Simulation summary

With AM05, we obtain for NbScO4 in P21/c a unit cell volume of 144.2 Å³, a number of atoms in the cell of 12 and a volume per atom of 12.02 Å³.
With DFT-PBEsol, we obtain for Co2Li9Ca in P6/mmm a unit cell volume (Z = 1) of 206.3 Å³.
Calculations on Li2Si2O5 in C2/c with DFT-r2SCAN yield a unit cell volume (Z = 4) of 394.2 Å³.
Calculations on Cs2Ge2O3 in R-3m with GAM yield a cell volume (hexagonal axes, Z = 3) of 547.8 Å³.
With DFT-PBEsol, we obtain for SnCd4S5 in R-3m a volume of the conventional unit cell (hexagonal axes) of 614.1 Å³ and a number of atoms in the cell of 30.
Calculations on Th5Ge4S in I4/m with DFT-r2SCAN yield a unit cell volume (Z = 2) of 549.4 Å³.
Calculations on BiCuTe3 in Cmc21 with DFT-PBEsol yield a volume of the unit cell (20 atoms) of 626.1 Å³ and a volume per atom of 31.30 Å³.
With DFT-r2SCAN, we obtain for Al2AgNaSe4 in I-4 a unit cell volume of 406.4 Å³ and a number of atoms in the cell of 16.
With DFT-PBEsol, we obtain for Zn2Cd2S3Se in Pmm2 a unit cell volume of 180.8 Å³ and a number of formula units Z of 1.
With DFT-r2SCAN, we obtain for CaGeO3 wollastonite a volume of the conventional unit cell of 435.6 Å³ and a number of atoms in the cell of 30.
With DFT-r2SCAN, we obtain for AlZnAsSe in Pmm2 a unit cell volume (4 atoms) of 91.20 Å³.
With DFT-r2SCAN, we obtain for RhMgAs in P4/nmm a conventional cell volume of 101.1 Å³, a number of atoms in the cell of 6 and a volume per atom of 16.85 Å³.
With DFT-r2SCAN, we obtain for Zr2CN4 in Immm a unit cell volume of 212.0 Å³ and a number of formula units Z of 2.
Calculations on AlCuSe2 in P3m1 with DFT-HSE06 yield a cell volume V of 88.86 Å³ and a number of atoms in the cell of 4.
With r²SCAN+U, we obtain for MoCrBa2O6 in I4/mmm a conventional cell volume of 257.8 Å³ and a number of formula units Z of 2.
Calculations on moissanite-6H (SiC) with DFT-PBE yield a unit cell volume (12 atoms) of 126.0 Å³.